We ran r2SCAN on cubic NbO in Pm-3m and found that its phonon cutoff energy is 78 meV. We ran r2SCAN on hexagonal GaSrSi in P-6m2 and found that its phonon cutoff energy is 46 meV. When orthorhombic RhLa2N3 in Immm is calculated with r2SCAN, the phonon cutoff energy is 100 meV. When electrons in 2H-CuAlO2 in P63/mmc is calculated with PBEsol on HSE06 bands, the phonon cutoff energy is 105 meV.